Simulation summary

r2SCAN meta-GGA run on CrSnSe2 (P1) finished: volume of the unit cell (Z = 2) = 200.4 Å³, volume per atom = 25.05 Å³
PET-OMAD-S (machine-learned potential) run on Cs2CaPbBr6 (Fm-3m) finished: cell volume (Z = 4) = 1536 Å³
B3PW91 run on Na2O (P-3m1) finished: unit-cell volume = 61.67 Å³, number of atoms in the cell = 3, volume per atom = 20.56 Å³
DFT (PBEsol) run on Pb3Sn2Se2Te3 (Imm2) finished: volume of the conventional unit cell (Z = 2) = 610.9 Å³, volume per atom = 30.55 Å³
r2SCAN meta-GGA run on Nb8V (I4/mmm) finished: cell volume (Z = 2) = 317.3 Å³
r2SCAN meta-GGA run on La2IrSn8 (P4/mmm) finished: unit cell volume (11 atoms) = 283.8 Å³
DFT (PBE) run on orthorhombic perovskite CsEuBr3 (Pnma) finished: cell volume (Z = 4) = 830.8 Å³, volume per atom = 41.54 Å³
r2SCAN meta-GGA run on In7Pb2 (P-31m) finished: cell volume (9 atoms) = 247.9 Å³
PET-OMAD-S (machine-learned potential) run on MgCd2HgSe4 (I-42m) finished: unit-cell volume = 444.3 Å³, number of formula units Z = 2
WC run on CsRbTeSe (P3m1) finished: unit cell volume = 175.1 Å³, number of formula units Z = 1
HSE06 hybrid DFT run on MgIn8 (I4/mmm) finished: volume of the conventional unit cell = 466.7 Å³, number of atoms in the cell = 18
r2SCAN+rVV10 run on Li3InO3 (P1) finished: cell volume V = 136.4 Å³, number of atoms in the cell = 14, volume per atom = 9.740 Å³
DFT (PBEsol) run on Si2CN4 (Aea2) finished: unit cell volume = 373.9 Å³, number of atoms in the cell = 28
r2SCAN meta-GGA run on NbMoRhAl (P4mm) finished: unit cell volume = 61.67 Å³, number of atoms in the cell = 4
r2SCAN+rVV10 run on Mo2W2Cr9 (R3m) finished: cell volume (hexagonal axes, Z = 3) = 497.9 Å³
r2SCAN meta-GGA run on ilmenite AgSbO3 finished: unit cell volume (hexagonal axes, Z = 6) = 415.2 Å³